Within r2SCAN+rVV10, Pb27Sn8ReTe36 in Amm2 is found to have a unit-cell volume of 4812 Å³ and a number of formula units Z of 2.
Cu<sub>2</sub>WSe<sub>4</sub> in I-42m, tetragonal was studied in HSE06+D3, where its unit-cell volume (Z = 2) equals 311.8 Å³.
Within HSE06, Sr<sub>2</sub>Ca<sub>2</sub>Si<sub>3</sub>GeN<sub>4</sub> in Pm, monoclinic is found to have a unit-cell volume of 195.7 Å³, a number of formula units Z of 1 and a volume per atom of 16.31 Å³.
SrO<sub>2</sub> in C2/c, monoclinic was studied in r2SCAN, where its unit-cell volume (Z = 4) equals 181.2 Å³.
Within r2SCAN, BaSn<sub>2</sub>F<sub>10</sub> in C2/c, monoclinic is found to have a unit-cell volume of 742.0 Å³ and a number of formula units Z of 4.
Zr<sub>2</sub>SeS in Imma, orthorhombic was studied in r2SCAN, where its unit-cell volume equals 310.9 Å³, its number of formula units Z equals 4 and its volume per atom equals 19.43 Å³.
Gd<sub>3</sub>FeTl<sub>10</sub> in Pmmm, orthorhombic was studied in PBE+U, where its unit-cell volume equals 389.9 Å³ and its number of atoms in the cell equals 14.
In6P2SbAs3 in Pm was studied in r2SCAN, where its unit-cell volume (Z = 1) equals 343.0 Å³.
Within r2SCAN+D3(BJ), SnS<sub>2</sub> in I-42d, tetragonal is found to have a unit-cell volume of 325.1 Å³, a number of atoms in the cell of 12 and a volume per atom of 27.09 Å³.
HgPdAu<sub>6</sub> in I4/mmm, tetragonal was studied in PET-MAD-S 1.6 (machine-learned potential), where its unit-cell volume equals 284.0 Å³ and its number of atoms in the cell equals 16.
Within HSE06, chalcopyrite ZnSiN<sub>2</sub> is found to have a unit-cell volume of 164.0 Å³ and a number of atoms in the cell of 16.
KSnAs in P6<sub>3</sub>mc, hexagonal was studied in r2SCAN+rVV10, where its unit-cell volume (Z = 2) equals 185.9 Å³ and its volume per atom equals 30.98 Å³.
MoRh<sub>3</sub>Al<sub>2</sub> in P4/mmm, tetragonal was studied in optPBE-vdW, where its unit-cell volume (6 atoms) equals 84.08 Å³ and its volume per atom equals 14.01 Å³.
Within vdW-DF-cx, Ge<sub>2</sub>SnF<sub>8</sub> in C2/m, monoclinic is found to have a unit-cell volume (Z = 2) of 326.9 Å³.
Within PBEsol, wurtzite CuH is found to have a unit-cell volume (Z = 2) of 31.17 Å³.
Within PBEsol, rock-salt NaI is found to have a unit-cell volume of 261.1 Å³ and a number of formula units Z of 4.